First-principles data

MgCd3O4 (Pm-3m) | r²SCAN (remark: doubtful: it includes the strain energy of another functional's geometry) | mixing enthalpy with respect to Fm-3m CdO and Fm-3m MgO: 106.3 meV atom⁻¹